First-principles data

B2 AgY(100), top layer a half-occupied layer of Ag, then Y; r2SCAN; outward shift δz of outer Ag atoms with respect to mid-slab -0.12 Å
Zr4GeP(001) (P4/mcc, No. 124), top layer a half-occupied layer of GeP, then 4 Zr; r2SCAN; outward shift δz of outer Ge atoms with respect to mid-slab -0.10 Å; outward shift δz of outer P atoms with respect to mid-slab -0.34 Å
LiCa2InGe2 (lithium calcium indium germanide) (Pnma, No. 62), (101) face, top layer Li, then LiGe; r2SCAN; outward shift δz of outer Li atoms with respect to mid-slab -0.08 Å
Nd2CdGe2 (neodymium cadmium germanide) (P4/mbm, No. 127), (100) face, top layer a half-occupied layer of Cd, then Ge; r2SCAN; outward shift δz of outer Cd atoms with respect to mid-slab -0.16 Å
monoclinic lanthanum oxyorthosilicate(010), top layer O, then La; r2SCAN; outward shift δz of outer O atoms with respect to mid-slab -0.11 Å
CoSb2 (Pnnm), (010) surface, ending in Sb over Co; r2SCAN; outward shift δz of outer Sb atoms with respect to mid-slab 0.04 Å
intermetallic LaRhSn2(131) (Cmcm, No. 63), top layer Rh, then Sn; r2SCAN; outward shift δz of outer Rh atoms with respect to mid-slab -0.84 Å
LaRhO3 (Pnma), (100) surface, ending in 2 O over La; r2SCAN; outward shift δz of outer O atoms with respect to mid-slab -0.17 Å
intermetallic SrAgGa(11-22) (P-6m2, No. 187), top layer SrAgGa, then SrAgGa; r2SCAN; outward shift δz of outer Ga atoms with respect to mid-slab -0.63 Å; outward shift δz of outer Ag atoms with respect to mid-slab -0.36 Å; outward shift δz of outer Sr atoms with respect to mid-slab 0.07 Å
NbVO4 (niobium vanadium oxide) (C2/m, No. 12), (010) face, top layer a half-occupied layer of NbVO4, then NbVO4; r²SCAN+U; outward shift δz of outer V atoms with respect to mid-slab 0.02 Å; outward shift δz of outer Nb atoms with respect to mid-slab -0.08 Å
palladium silicide(100) (P4/nmm, No. 129), top layer Pd2Si, then Pd2Si; r2SCAN; outward shift δz of outer Si atoms with respect to mid-slab -0.11 Å
Ba2CaB2O6(001) (C2/m, No. 12), top layer Ba, then 2 O; r2SCAN; outward shift δz of outer Ba atoms with respect to mid-slab -0.14 Å
ZrRhP (Pnma), (210) surface, ending in P over Zr; r2SCAN; outward shift δz of outer P atoms with respect to mid-slab -0.01 Å
K3GaTe3 (potassium gallium telluride) (P21/c, No. 14), (100) face, top layer KTe, then K; r²SCAN+rVV10; outward shift δz of outer Te atoms with respect to mid-slab -0.04 Å; outward shift δz of outer K atoms with respect to mid-slab 0.04 Å
ZrFeSi (zirconium iron silicide) (Pnma, No. 62), (001) face, top layer Zr, then Si; r2SCAN; outward shift δz of outer Zr atoms with respect to mid-slab -0.06 Å
MgH4C4O6(111) (C2/c, No. 15), top layer a half-occupied layer of H, then O; r2SCAN; outward shift δz of outer H atoms with respect to mid-slab -0.35 Å